First-principles data

Crystal; Space group; Theory; Result
SnSiO₄; C222₁; DFT-LDA; "unit cell volume 343.5 Å³; number of formula units Z 4"
Sc₃Ge₂S; Immm; r²SCAN; "unit cell volume (Z = 2) 238.2 Å³; volume per atom 19.85 Å³"
Nb₈As₇P; P1; GGA-PBE; "unit cell volume 279.8 Å³; number of formula units Z 1"
Ni₂YLaTe₅; P4mm; r2SCAN+rVV10; unit cell volume (9 atoms) 234.4 Å³
PaAs; Fm-3m; r²SCAN; "unit cell volume 193.0 Å³; number of formula units Z 4"
TiHfOS; P6₃mc; GGA-PBEsol; "unit cell volume 102.5 Å³; number of formula units Z 2"
Sn₅Si₃; Cm; GGA-PBEsol; "unit cell volume 460.4 Å³; number of atoms in the cell 16"
BiBa₂TeO₆; Fm-3m; r²SCAN; "unit cell volume 653.6 Å³; number of formula units Z 4; volume per atom 16.34 Å³"
MoRh6Sn; P4/mmm; SevenNet-0 (machine-learned potential); "unit cell volume 120.9 Å³; number of atoms in the cell 8; volume per atom 15.12 Å³"
Ga2HfO5; P63/mmc; r²SCAN; "unit cell volume 186.7 Å³; number of formula units Z 2"
YbCs₂P₂O₇; Cm; r²SCAN; "unit cell volume 402.5 Å³; number of atoms in the cell 24"
ZnAgPd₂; P4/mmm; HSE12s; "unit cell volume 61.07 Å³; number of atoms in the cell 4"
In₄PbP₄Se; R3m; r2SCAN+rVV10; "unit cell volume (hexagonal axes, Z = 3) 829.5 Å³; volume per atom 27.65 Å³"
InLi₃K₂S₄; Ibam; r²SCAN; unit cell volume (Z = 4) 894.4 Å³
ZnCaO₂; P3m1; GGA-PBEsol; unit cell volume (Z = 1) 57.94 Å³
α-cristobalite germanium dioxide; -; PET-OMat-S (machine-learned potential); "unit cell volume 188.9 Å³; number of atoms in the cell 12"